First-principles data

| formula | space group | theory | result |
|---|---|---|---|
| tetragonal Sc3Zn2Ga | P4/mmm | r2SCAN | cell volume (Z = 1) 111.0 Å³; volume per atom 18.50 Å³ |
| trigonal YScAlN3 | P3m1 | PET-OMat-S (machine-learned potential) | cell volume 69.20 Å³; number of atoms in the cell 6 |